Computed values

r2SCAN+rVV10 with HSE06 band edges run on Pnma GdAlO3(100) on Pm-3m BaSnO3(110) (remark: 4f levels left out) finished: valence offset (film less substrate) = 0.56 eV, conduction offset (film less substrate) = 4.81 eV
r2SCAN+rVV10 with HSE06 band edges run on ZrSiO4(100) on a BaS3(100) substrate finished: valence offset (film less substrate) = -3.05 eV, conduction offset (film less substrate) = 0.99 eV
r2SCAN+rVV10 with HSE06 band edges run on P-3m1 La2O2Se(0001) on P63/mmc MoS2(0001), fit 2 finished: valence offset (film less substrate) = 0.624 eV, conduction offset (film less substrate) = 2.44 eV
r2SCAN+rVV10 with HSE06 band edges run on RuP2(010) on a rhombohedral Al2O3(01-12) substrate finished: valence offset (film less substrate) = 3.19 eV, conduction offset (film less substrate) = -3.96 eV
r2SCAN+rVV10 with HSE06 band edges run on SrHfO3(001) on a SrTiO3(110) substrate, coincidence cell 2 finished: valence offset (film less substrate) = -0.324 eV, conduction offset (film less substrate) = 2.08 eV
r2SCAN+rVV10 with HSE06 band edges run on ZnSnAs2(100) on an InGaAs2(001) [zincblende (100)] substrate, coincidence cell 3 (remark: not checked against measurements) finished: valence offset (film less substrate) = 0.02 eV, conduction offset (film less substrate) = 0.11 eV
r2SCAN+rVV10 with HSE06 band edges run on Te(10-10) on an InGaZnO4(11-20) substrate finished: valence offset (film less substrate) = 2.15 eV, conduction offset (film less substrate) = -0.422 eV
r2SCAN+rVV10 with HSE06 band edges run on CaGe2O5(010) on a Te2O5(001) substrate finished: valence offset (film less substrate) = -0.80 eV, conduction offset (film less substrate) = 0.54 eV